compound  symmetry  system  theory  remark  result
Ru2TeSe3  Pm  -  r2SCAN+rVV10  -  bulk elastic modulus 48 GPa
rhombohedral Ba7Bi(BO3)6  R-3  -  HSE06 hybrid DFT  -  magnitude of the largest Bi magnetic moment within atomic spheres 0.11 Bohr magnetons
Ni(111) bonded to Mg-ended cubic perovskite-structured KMgF3(001)  -  -  r2SCAN+rVV10  this method failed a lab check: a work of adhesion's change between two substrates  interface separation energy 0.57 J/m²; adhesion work (no more than twice the surface energy of the metal) 0.57 J/m²; contact angle 140 deg
Mo(110) bonded to orthorhombic perovskite-structured YAlO3(001)  -  -  r2SCAN+rVV10  -  interlayer distance at the interface 1.61 Å
monoclinic BaBiBr  P2_1/m  -  HSE06 hybrid DFT  -  computed energy band gap 0.00 eV
cubic Ni3B7O13I  F-43c  -  r2SCAN+U  -  computed energy band gap 3.12 eV
rhombohedral Cd4HgS3Te2  R3m  +4.5% shear strain between [11-20] and [1-100]  PET-OMat-S (machine-learned potential)  -  energy relative to the unstrained structure 3.213 meV per atom; τ 0.754 GPa
Cs2Zn3AcF12  R-3m  -  HSE06 hybrid DFT  -  computed band gap in one spin channel 7.84 eV
rhombohedral Rb4CaBr6  R-3c  hole-type charge carriers  HSE06 with spin–orbit coupling  The holes are so heavy that they may hop rather than move in bands, which the calculation assumes  S at carrier concentration 1e+18 cm⁻³ and T = 600 K 726 μV/K; S at carrier concentration 1e+19 cm⁻³ and T = 600 K 528 μV/K; S at carrier concentration 1e+20 cm⁻³ and T = 600 K 331 μV/K; S at carrier concentration 1e+21 cm⁻³ and T = 600 K 148 μV/K
monoclinic MgMoF5  P2_1/c  -  r2SCAN+U  -  CBM effective mass 2.00 m_e
rhombohedral Li4In7AlGe4Sb4  R3m  -  r2SCAN+rVV10  -  ΔHf -0.26 eV per atom
orthorhombic CsZnMoF6  Imma  -  r2SCAN+U shifted to the HSE06 gap  -  index of refraction for a-polarized light (589 nm) 1.57; index of refraction for b-polarized light (589 nm) 1.55; refractive index for 589 nm light polarised parallel to the c-axis 1.56